{"formula": "cubic PdFe7", "sg": "Im-3m, #229", "xc": "DFT (LDA)", "volume of the unit cell (Z = 2) [Å³]": 179.0}
{"formula": "Mn2FeGa3", "sg": "P4/mmm", "xc": "DFT-PBEsol", "conventional cell volume [Å³]": 151.5, "number of formula units Z": 2}
{"formula": "cubic perovskite strontium hafnium oxide", "xc": "BLYP", "volume of the conventional unit cell [Å³]": 72.77, "number of formula units Z": 1}
{"formula": "orthorhombic Ge5Se4S", "sg": "Cmcm, #63", "xc": "HSE06+D3", "cell volume [Å³]": 990.8, "number of formula units Z": 4}
{"formula": "orthorhombic In2AlIr3Ru3Zr3", "sg": "Imm2, #44", "xc": "DFT-HSE06", "conventional cell volume [Å³]": 389.9, "number of formula units Z": 2}
{"formula": "cubic PtPdTi6", "sg": "Pm-3, #200", "xc": "EAM (force field)", "unit-cell volume (Z = 1) [Å³]": 138.9, "volume per atom [Å³]": 17.36}
{"formula": "HgAl2Te4", "sg": "P-42m", "xc": "DFT-HSE06", "unit cell volume [Å³]": 228.9, "number of atoms in the cell": 7}
{"formula": "LaPd4In2", "sg": "I4/mmm", "xc": "r²SCAN+SOC", "volume of the conventional unit cell (14 atoms) [Å³]": 269.6, "volume per atom [Å³]": 19.26}
{"formula": "orthorhombic Sn2NiPd4Au", "sg": "Amm2, #38", "xc": "MACE-MPA-0 (machine-learned potential)", "cell volume (Z = 2) [Å³]": 263.4, "volume per atom [Å³]": 16.46}
{"formula": "monoclinic Ga3Ru7", "sg": "C2/m, #12", "xc": "MACE-MPA-0 (machine-learned potential)", "unit cell volume (20 atoms) [Å³]": 282.7}
{"formula": "monoclinic CoAl7MoTa2", "sg": "Cm, #8", "xc": "DFT-HSE06", "conventional cell volume [Å³]": 330.3, "number of formula units Z": 2, "volume per atom [Å³]": 15.01}
{"formula": "orthorhombic Ti2CrO6", "sg": "Pmma, #51", "xc": "DFT-r2SCAN", "unit-cell volume (36 atoms) [Å³]": 363.2}
{"formula": "monoclinic PbRb2I4", "sg": "C2/m, #12", "xc": "MACE-MPA-0 (machine-learned potential)", "unit cell volume (Z = 2) [Å³]": 678.2}
{"formula": "monoclinic Cu7FeCo2", "sg": "Pm, #6", "xc": "DFT-r2SCAN", "cell volume V (Z = 1) [Å³]": 114.1, "volume per atom [Å³]": 11.41}
{"formula": "monoclinic BiSrBO4", "sg": "C2/m, #12", "xc": "DFT-PBEsol", "unit cell volume (28 atoms) [Å³]": 388.9}
{"formula": "CdAlBr5", "sg": "Immm", "xc": "TM", "conventional cell volume (Z = 2) [Å³]": 415.8}